Formula	Space group	Method	Result
InGa4P5	R3m	GGA-PBEsol	volume of the conventional unit cell (hexagonal axes) 634.2 Å³; number of formula units Z 3
BaCd2N2	P-3m1	GGA-PBEsol	cell volume 86.93 Å³; number of formula units Z 1
B2 RuAl	Pm-3m	rev-vdW-DF2	unit cell volume 27.00 Å³; number of formula units Z 1
orthorhombic Rb2AgP	Cmcm	HSE06 hybrid DFT	cell volume V (16 atoms) 510.9 Å³